Sn3CuNi2 [R-3c] by WC => unit cell volume (hexagonal axes) 620.2 Å³, number of atoms in the cell 36, volume per atom 17.23 Å³
PbSi4CGe4 [R3m] by GFN1-xTB (tight binding) => unit cell volume (hexagonal axes, 30 atoms) 650.6 Å³
BaIr2As2 (barium iridium arsenide) [C2/c, #15] by r2SCAN => unit cell volume (20 atoms) 445.4 Å³
KVSi2O6 [C2/c, #15] by r²SCAN+U => unit cell volume 457.2 Å³, number of formula units Z 4, volume per atom 11.43 Å³
TiSn3S8 (titanium tin sulfide) [R-3m, #166] by PBE => unit cell volume (hexagonal axes, 36 atoms) 848.3 Å³
BaAu2BP [I4mm, #107] by SevenNet-l3i5 (machine-learned potential) (remark: doubtful: it relaxed to a cell whose proportions differ from the given one's by over 8%) => unit cell volume 224.0 Å³, number of formula units Z 2
YPt intermetallic [Cmcm, #63] by rev-vdW-DF2 => unit cell volume (8 atoms) 176.1 Å³, volume per atom 22.02 Å³
CsK4CuO2S [P4/mmm] by HSE06 => unit cell volume (9 atoms) 256.9 Å³
CsLaCdTe3 (cesium lanthanum cadmium telluride) [Cmcm, #63] by r2SCAN => unit cell volume 985.0 Å³, number of atoms in the cell 24
YSc2Pt6Pd3 [C2/m] by PBEsol => unit cell volume (24 atoms) 380.3 Å³
chalcopyrite ZnSnN2 by vdW-DF-C09 => unit cell volume 219.0 Å³, number of atoms in the cell 16
KZnBi intermetallic [P4/nmm, #129] by LDA => unit cell volume (6 atoms) 168.7 Å³
VWSn intermetallic [I4/mmm, #139] by r2SCAN => unit cell volume 215.2 Å³, number of formula units Z 4
La2RuAlO6 (lanthanum ruthenium aluminum oxide) [P4/mmm, #123] by r2SCAN => unit cell volume (Z = 1) 116.6 Å³, volume per atom 11.66 Å³
Pb3HfTi2O9 (lead hafnium titanium oxide) [P4/mmm, #123] by SevenNet-l3i5 (machine-learned potential) => unit cell volume 197.9 Å³, number of formula units Z 1
Zr3HfO8 (zirconium hafnium oxide) [Pmmm, #47] by r2SCAN => unit cell volume 130.9 Å³, number of formula units Z 1, volume per atom 10.91 Å³
PbZn4SeTe4 [R3m, #160] by r2SCAN => unit cell volume (hexagonal axes) 907.4 Å³, number of atoms in the cell 30, volume per atom 30.25 Å³
tetragonal WSi2 by PET-OMAD-S (machine-learned potential) => unit cell volume 80.27 Å³, number of formula units Z 2, volume per atom 13.38 Å³
YAuRu2O6 [P-1] by r2SCAN => unit cell volume (40 atoms) 518.4 Å³
Zr2CSb [P63/mmc, #194] by AM05 => unit cell volume 139.5 Å³, number of atoms in the cell 8
wurtzite CdS by r2SCAN => unit cell volume 101.9 Å³, number of atoms in the cell 4, volume per atom 25.47 Å³
FeMn intermetallic [Pm-3m, #221] by BEEF-vdW => unit cell volume 22.42 Å³, number of formula units Z 1
CuZnO2 (copper zinc oxide) [P3m1, #156] by MACE-MPA-0 (machine-learned potential) => unit cell volume (Z = 3) 144.7 Å³
As2S2Se [R-3m, #166] by PET-OMat-S+D3(BJ) (machine-learned potential) => unit cell volume (hexagonal axes, 15 atoms) 315.3 Å³
Sb2SSeI2 [Pmn21, #31] by MACE-MPA-0+D3(BJ) (machine-learned potential) => unit cell volume (Z = 2) 371.1 Å³
Bi3Te3BrCl2 [P63cm] by r²SCAN+rVV10 => unit cell volume 610.2 Å³, number of formula units Z 2, volume per atom 33.90 Å³
Li2WO4 (lithium tungsten oxide) [R-3, #148] by r²SCAN0 => unit cell volume (hexagonal axes) 1673 Å³, number of formula units Z 18, volume per atom 13.28 Å³
rock-salt SnAs [Fm-3m, #225] by PBE+rVV10L => unit cell volume 192.5 Å³, number of formula units Z 4, volume per atom 24.06 Å³
W2OsN [P63/mmc] by r2SCAN => unit cell volume (Z = 2) 100.1 Å³
Ba3Mg2Bi4 [C2/m] by r²SCAN+rVV10 => unit cell volume (18 atoms) 664.0 Å³
TiNbSi4 (titanium niobium silicide) [Pmma, #51] by PBEsol => unit cell volume 171.5 Å³, number of atoms in the cell 12, volume per atom 14.29 Å³
TaIr2Cu intermetallic [I4/mmm, #139] by PET-OMat-S (machine-learned potential) => unit cell volume (Z = 2) 117.9 Å³